Simulation summary

crystal & space group & functional & result & experiment \\
\hline
Sc$_6$Si$_2$PSe$_3$ & C2/m & DFT-r2SCAN & shear modulus 56.8 GPa; tensile modulus 139 GPa; ν 0.23; mass density 4.05 g/cc; bulk modulus under hydrostatic loading 85.0 GPa; A$_U$ 0.36 & - \\
Ti$_4$Sb$_2$S$_{11}$ & P$\bar{1}$ & r2SCAN+rVV10 & shear modulus 16 GPa; tensile modulus 40 GPa & - \\
Ba$_2$NiO$_6$H$_6$ & P2$_1$/c & r2SCAN+U & shear modulus 19 GPa; tensile modulus 49 GPa & - \\
Ru$_2$GeSb & Pmc2$_1$ & DFT-r2SCAN & shear modulus 84.6 GPa; tensile modulus 216 GPa; ν 0.28; mass density 9.92 g/cc; bulk modulus under hydrostatic loading 162 GPa; A$_U$ 0.23 & - \\
Sr3NiO5 & P4/mmm & DFT-r2SCAN & shear modulus 55 GPa; tensile modulus 143 GPa & - \\
InMgCa$_2$N & P4/mmm & DFT-r2SCAN & shear modulus 40.2 GPa; tensile modulus 98.1 GPa; ν 0.22; mass density 3.62 g/cc; bulk modulus under hydrostatic loading 57.8 GPa; A$_U$ 0.52 & - \\
InGa2N3 & Cm & r2SCAN+rVV10 & shear modulus 85 GPa; tensile modulus 219 GPa & - \\
Sr2Ag3Ga4Al & P-4m2 & DFT-r2SCAN & shear modulus 27.0 GPa; tensile modulus 70.8 GPa; ν 0.31; mass density 6.20 g/cc; bulk modulus under hydrostatic loading 62.4 GPa; A$_U$ 0.34 & - \\
Sc5SbTe5 & Cm & DFT-r2SCAN & shear modulus 36 GPa; tensile modulus 88 GPa & - \\
AgK$_2$SbTe$_3$ & P2$_1$3 & r2SCAN+rVV10 & shear modulus 8 GPa; tensile modulus 21 GPa & - \\
YCsP4O12 & P21/c, monoclinic & DFT-r2SCAN & shear modulus 39.8 GPa; tensile modulus 98.9 GPa; ν 0.24; mass density 3.65 g/cc; bulk modulus under hydrostatic loading 61.8 GPa; A$_U$ 0.53 & - \\
ZnY$_2$Sb & Amm2 & r2SCAN+rVV10 & shear modulus 46.1 GPa; tensile modulus 114 GPa; ν 0.24; mass density 6.04 g/cc; bulk modulus under hydrostatic loading 73.4 GPa; A$_U$ 0.76 & - \\
La4SiBi2 & I-42d & r2SCAN+rVV10 & shear modulus 28.6 GPa; tensile modulus 72.1 GPa; ν 0.26; mass density 7.35 g/cc; bulk modulus under hydrostatic loading 49.2 GPa; A$_U$ 0.37 & - \\
MnHf2MoN2 & P4mm & DFT-r2SCAN & shear modulus 125 GPa; tensile modulus 310 GPa & - \\
Pd$_4$Zr$_2$HfSb$_4$ & I$\bar{4}$2m & DFT-r2SCAN & shear modulus 45.9 GPa; tensile modulus 121 GPa; ν 0.32; mass density 8.42 g/cc; bulk modulus under hydrostatic loading 112 GPa; A$_U$ 0.19 & - \\
GdCoGa2 & Cmmm & DFT-r2SCAN & shear modulus 48 GPa; tensile modulus 122 GPa & - \\
IrNbSi & F$\bar{4}$3m & DFT-r2SCAN & shear modulus 92 GPa; tensile modulus 242 GPa & - \\
C24H24CoN6O4 & P-1 & r2SCAN+rVV10 & shear modulus 9.1 GPa; tensile modulus 23.8 GPa; ν 0.31; mass density 1.69 g/cc; bulk modulus under hydrostatic loading 15.8 GPa; A$_U$ 5.1 & - \\
Mn$_5$GeSi$_2$ & Amm2 & DFT-r2SCAN & shear modulus 81.0 GPa; tensile modulus 204 GPa; ν 0.26; mass density 6.41 g/cc; bulk modulus under hydrostatic loading 141 GPa; A$_U$ 0.45 & - \\
OsTi$_3$B$_4$ & Pmmm & DFT-r2SCAN & shear modulus 231 GPa; tensile modulus 538 GPa & - \\
GaYTe$_2$ & P2$_1$/m & r2SCAN+rVV10 & shear modulus 38 GPa; tensile modulus 94 GPa & - \\
vacancy-ordered double perovskite Rb2TeCl6 & Fm-3m & r2SCAN+rVV10 & shear modulus 9.5 GPa; tensile modulus 24.2 GPa; ν 0.27; mass density 3.25 g/cc; bulk modulus under hydrostatic loading 17.9 GPa; A$_U$ 0.32 & density 3.16 g/cm³ (K2PtCl6 type, 298 K, under carbon tetrachloride, pycnometry) \\
Na2Ni3(PO4)2(OH)2 & C2/m & r2SCAN+U & shear modulus 44 GPa; tensile modulus 115 GPa & - \\
RhIn$_7$Cu$_{16}$O$_{32}$ & C2 & r2SCAN+U & shear modulus 68 GPa; tensile modulus 180 GPa & - \\